Simulation summary

| Formula | Symmetry | Functional | Result |
|---|---|---|---|
| CaNiSbO(PO₄)₂ | Pnma | r2SCAN+U | electron effective mass for density of states calculations 3.6 mₑ; effective density of states for electrons at T = 300 K 1.7e+20 per cm³; energy of the next same-spin conduction band above the lowest conduction band 0.13 eV; hole effective mass m_h* 1.5 mₑ; hole DOS mass m_dh 7.9 mₑ; valence band effective density of states N_v at 300 K 5.6e+20 per cm³ |
| Ti6Nb2CN | Fm-3m | PET-OMat-S (machine-learned potential) | VRH shear modulus G 57.26 GPa; polycrystalline Young's modulus (Hill) 153.2 GPa; maximum phonon frequency at Γ (simulation cell) 583.9 cm⁻¹; enthalpy of mixing ΔH_mix from the Pm-3m end members Ti₃NbN and Ti₃NbC -6.52 meV/atom; ν_VRH 0.338; longitudinal sound velocity v_l (polycrystalline) 6.490 km s⁻¹ |